First-principles data

r²SCAN predicts that theta-TaN has a temperature derivative of thermal pressure in the a direction at 300 K of 4.3 MPa/K, a compressive thermal stress along b per unit temperature rise in a fixed cell at 300 K of 4.3 MPa/K and a c-axis thermal pressure coefficient at 300 K of 4.9 MPa/K.
r²SCAN gives V3B2 (P4/mbm, No. 127) a temperature derivative of thermal pressure in the a direction at 300 K of 4.4 MPa/K, a compressive thermal stress along b per unit temperature rise in a fixed cell at 300 K of 4.4 MPa/K and a c-axis thermal pressure coefficient at 300 K of 3.8 MPa/K.
r²SCAN gives TiS (P-6m2) a temperature derivative of thermal pressure in the a direction at 300 K of 3.5 MPa/K, a compressive thermal stress along b per unit temperature rise in a fixed cell at 300 K of 3.5 MPa/K and a c-axis thermal pressure coefficient at 300 K of 4.2 MPa/K.
r²SCAN predicts that Al4La (I4/mmm, No. 139) has a temperature derivative of thermal pressure in the a direction at 300 K of 3.1 MPa/K, a compressive thermal stress along b per unit temperature rise in a fixed cell at 300 K of 3.1 MPa/K and a c-axis thermal pressure coefficient at 300 K of 2.5 MPa/K.
r²SCAN predicts that Ti5B6 (Cmmm, No. 65) has a temperature derivative of thermal pressure in the a direction at 300 K of 3.7 MPa/K, a compressive thermal stress along b per unit temperature rise in a fixed cell at 300 K of 4.0 MPa/K and a c-axis thermal pressure coefficient at 300 K of 3.7 MPa/K.
r²SCAN+U predicts that Ti2NiO5 (Cmcm, No. 63) has a temperature derivative of thermal pressure in the a direction at 300 K of 3.4 MPa/K, a compressive thermal stress along b per unit temperature rise in a fixed cell at 300 K of 3.8 MPa/K and a c-axis thermal pressure coefficient at 300 K of 3.6 MPa/K.